formula	space group	case	experiment	method	remark	result
ordered TiMnFeGa0.5Al0.5	P-4m2	-	-	r2SCAN	-	Fe–Al nearest-neighbor distance 2.61 Å; Mn–Ga nearest-neighbor distance 2.61 Å; Ti–Fe nearest-neighbor distance 2.61 Å; Ti–Mn nearest-neighbor distance 2.61 Å
bobjonesite (VO(SO4)·3H2O)	-	-	-	HSE06	-	highest V on-site moment magnitude within atom-centered spheres 0.72 Bohr magnetons; highest O on-site moment magnitude within atom-centered spheres 0.12 Bohr magnetons
Rb2KCdH5	I4/mcm	-	-	r2SCAN	-	electron density-of-states effective mass 0.58 m_e; NC (300 K) 1.1e+19 cm^-3; energy of the next conduction band above the lowest one 0.05 eV; mh* 1.7 m_e; density-of-states mass md* for holes 1.6 m_e; NV (300 K) 5e+19 cm^-3
K2Na2Nd4Nb2O13	C2/c	-	-	r2SCAN	-	bulk-to-shear modulus ratio 1.99; longitudinal acoustic velocity 5.39 km s⁻¹; transverse elastic wave velocity vt 2.96 km s⁻¹; mean sound velocity vm 3.29 km s⁻¹; ΘD 394 K; minimum lattice contribution to the thermal conductivity 1.0 W/m-K
amorphous Co–Zr–Cr (73 at.% Co, 20 at.% Zr and 7 at.% Cr)	-	-	-	r2SCAN	a learned potential made the glass; this method failed its lab check	lattice thermal conductivity at 300 K 0.80 W/m-K
La2Ni5Si3	Ibam	-	-	r2SCAN	-	interband ε2 at 3 eV 9.8; interband ε2 at 5 eV 8.0
Sr2IrC	I-42d	-	-	r2SCAN	-	calculated E_gap 0.00 eV
Au2CuSn	Fm-3m	at 2 GPa	-	LAK	-	density of states within about 0.2 eV of the Fermi energy 0.262 states/eV per atom; Fermi-surface average of vF 9.467 10⁵ m/s
Al0.4375Ga0.5625As/AlAs heterojunction, strained to GaAs (001)	-	-	-	HSE06 + spin-orbit coupling	-	conduction band offset ΔEc (positive if lower in Al0.4375Ga0.5625As) -0.279 eV; valence band offset ΔEv (positive if lower in AlAs) 0.335 eV; calculated band gap Eg of Al0.4375Ga0.5625As 1.92 eV; calculated band gap Eg of AlAs 1.97 eV
Hf2ZrTaB4	Pm	spin-orbit: if heavy	-	the Boltzmann equation for a metal (r2SCAN, scaled by Ziman's formula, with PBEsol's spin-orbit correction)	-	phonon contribution to the resistivity at 77 K from Ziman's formula with the r2SCAN functional and any spin-orbit coupling (SOC) correction 1.74 μΩ cm
CrFeH	Pmma	+1.5% (100) biaxial strain	-	r2SCAN	-	average volume per atom 7.8 Å³ per atom
ordered PbS0.875Se0.125	Cmmm	-	-	HSE06	-	a 8.479 Å; b lattice parameter 23.98 Å; length of lattice vector c 4.238 Å
KSnAs	P3m1	-	-	PBEsol	-	harmonic average of the effective mass of holes over crystal directions 0.335 m_e; Voigt–Reuss–Hill shear modulus 15.27 GPa; VRH Young's modulus 38.57 GPa; stiffness matrix element C11 60.28 GPa; stiffness matrix element C12 16.58 GPa
Ni4B3	C2/c	-	-	r2SCAN	-	max. phonon frequency 734 cm⁻¹; phonon band center 350 cm⁻¹; Debye temperature θD from the average phonon frequency 672 K; largest phonon DOS gap 76 cm⁻¹; energy of zero-point lattice vibrations 65.2 meV atom⁻¹; constant-volume specific heat (Cv, 298 K) 0.505 J g⁻¹ K⁻¹
Ni15Zn4Sn	P4/mmm	-	-	r2SCAN	-	shortest Ni–Ni bond length 2.48 Å; Ni–Zn nearest-neighbor distance 2.49 Å; Ni–Sn nearest-neighbor distance 2.54 Å
C18H8Cl2CuI2N2O2	P21/c	-	-	r2SCAN+rVV10	-	average volume per atom 12.9 Å³ per atom
GeTe2F12	Pnnm	-	-	r2SCAN	-	average Ge Bader charge 2.82 e; average Te Bader charge 2.82 e; average F Bader charge -0.70 e
cubic AlSb	-	T/K = 300	-	r2SCAN+rVV10	-	percentage ratio of third-order to harmonic forces under classical thermal sampling 17; 100 × τ_4ph⁻¹/τ_total⁻¹ for heat-carrying modes 21; percentage of lattice thermal conductivity from wave-like tunnelling 1
MgZn4O5	P3m1	-	-	AMSET (on r2SCAN's bands)	-	μe in the photodiode 181.3 cm2/V·s; μh (photodiode) 12.4 cm2/V·s
SrMgCr(PO4)2	P-1	at 600 K	-	r2SCAN+U	-	median free path of the heat carriers 5.1 nm; median group velocity vg of the heat carriers 3.0 km s⁻¹; median phonon lifetime (heat-carrying modes) 1.6 ps
BiO2	C2/c	-	optical gap 2.0 eV (monoclinic, powder, UV-Vis diffuse reflectance)	SCAN0	-	calculated minimum direct energy gap 3.339 eV
TiSn2O6	P-421m	-	-	r2SCAN+rVV10	-	compression modulus 220 GPa
LiCa3OsO6	R-3c	-	-	vdW-DF-cx	-	vL 6.07 km s⁻¹; transverse sound velocity vt 3.43 km s⁻¹; ΘD 497 K
CuAlAsO	P4/nmm	-	-	r2SCAN	-	magnetic moment per atom 0.00 μB/atom
MnCoGa	I4mm	-	-	HSE12	-	density of states within about 0.2 eV of the Fermi energy 0.175 states/eV per atom; spin polarization around the Fermi energy 21.47 %; max. atomic spin moment ms 3.853 Bohr magnetons
Ca7SiN6	Pbcn	-	-	r2SCAN + spin-orbit coupling	-	valence-band spin splitting 0.00 meV; α (VB spin splitting) 0.00 eV Å; spin-orbit-induced spin splitting in the conduction band 0.00 meV; spin-splitting coefficient α for conduction electrons 0.00 eV Å
monoclinic CrCl3	-	-	-	r2SCAN+U+rVV10	-	average on-site IFC (Cr) 233 N/m; average on-site IFC (Cl) 106 N/m
SrCu2Ge	P63/mmc	-	-	r2SCAN	-	density of states at the Fermi level 0.33 per eV per atom
GaV2O4	I41/amd	-	-	r2SCAN+U	-	maximum on-site magnetic moment 1.82 Bohr magnetons; saturation magnetisation μ_0M_s 0.00 T
Y5W2O12	C2/m	(10-1) face	-	r2SCAN+U	-	specific surface energy 1.43 J/m2
In4AlPN4	Imm2	-	-	PET-MAD-S 1.6 (machine-learned potential)	-	compression modulus 124 GPa
AlZr2Au3	P4/mmm	-	-	EAM (force field)	-	Voigt–Reuss–Hill shear modulus 18.95 GPa; VRH Young's modulus 53.79 GPa; stiffness matrix element C11 134.2 GPa; stiffness matrix element C12 88.76 GPa; stiffness matrix element C13 108.7 GPa; stiffness matrix element C33 118.3 GPa